SrMg2N2 in P-3m1, (01-11) surface by DFT-r2SCAN -> surface ionization potential (IP) 3.00 eV
Sr2Zr7O16 in R-3, (01-12) surface, ending in half a plane of ZrO2 over O, from the bulk band edges by DFT-r2SCAN -> surface ionization potential (IP) 6.47 eV
ZnMgLa2Se5(100) in Cmc21, outermost layer ZnMgLa2Se5, subsurface ZnMgLa2Se5, from the bulk band edges by DFT-HSE06 -> surface ionization potential (IP) 4.99 eV
CoNiNa2O4(121) in P2/c by DFT-r2SCAN -> surface ionization potential (IP) 3.99 eV
SnMgAsP(110) in Cc, outermost layer half a layer of As, subsurface Mg, from the bulk band edges by r2SCAN+rVV10 -> surface ionization potential (IP) 4.96 eV
VCa3N3(001) in Cmcm, outermost layer VCa3N3, subsurface VCa3N3, from the bulk band edges by DFT-HSE06 -> surface ionization potential (IP) 3.75 eV
Rb3Er(PO4)2 in P-3m1, (0001) surface, ending in half a plane of Rb over O, from the bulk band edges by DFT-r2SCAN (remark: 4f levels left out) -> surface ionization potential (IP) 5.13 eV
cesium monouranate(001) in I4/mmm by r2SCAN+rVV10 -> surface ionization potential (IP) 3.39 eV
Au3TaTe4 in P-43m, (100) surface, ending in half a plane of Au over 2 Te, from the bulk band edges by DFT-HSE06 -> surface ionization potential (IP) 4.66 eV
Ba7Sr6HgO28(032) in P-1 by DFT-r2SCAN -> surface ionization potential (IP) 4.52 eV
TlKSiSe3(11-1) in C2/m by DFT-r2SCAN -> surface ionization potential (IP) 4.78 eV
NaCl-type lithium hydride(100) by DFT-r2SCAN -> surface ionization potential (IP) 4.33 eV
Sn7Ti3O20(100) in Cmmm, outermost layer 5 O, subsurface Ti3Sn7O10, from the bulk band edges by DFT-r2SCAN -> surface ionization potential (IP) 7.98 eV
niobium mononitride(101) in I41md, outermost layer N, subsurface Nb, from the bulk band edges by DFT-HSE06 -> surface ionization potential (IP) 4.64 eV
Zn3SeTe2(10-10) in P63mc, slab thickness = 10.9 Å by DFT-HSE06 -> surface ionization potential (IP) 5.71 eV
CsGeOF(110) in Pna21 by DFT-r2SCAN -> surface ionization potential (IP) 2.93 eV
Sn2CaBaO6(010) in Pmn21, outermost layer 2 O, subsurface BaSn2O, from the bulk band edges by DFT-r2SCAN -> surface ionization potential (IP) 6.17 eV
low-pressure magnesium boron nitride(11-20), outermost layer Mg3BN3, subsurface Mg3BN3, from the bulk band edges by DFT-HSE06 -> surface ionization potential (IP) 4.80 eV
Ba4GeSiS8(010) in Pmc21, outermost layer Ba, subsurface 2 S, from the bulk band edges by r2SCAN+rVV10 -> surface ionization potential (IP) 4.85 eV
PtSiS(001) in Pbca by r2SCAN+rVV10 -> surface ionization potential (IP) 5.76 eV
Cd2Hg2MgSe5(001) in I-4m2, outermost layer half a layer of Hg, subsurface Se and Cd, from the bulk band edges by DFT-HSE06 -> surface ionization potential (IP) 5.81 eV
SnGaCa2N(012) in P21/m by DFT-r2SCAN -> surface ionization potential (IP) 3.46 eV
Sn2IF3(010) in Cmcm, outermost layer half a layer of I, subsurface 2 Sn, from the bulk band edges by DFT-HSE06 -> surface ionization potential (IP) 6.35 eV
NaGe3P3 in Pmc21, (110) surface, ending in P over Na, from the bulk band edges by DFT-HSE06 -> surface ionization potential (IP) 5.04 eV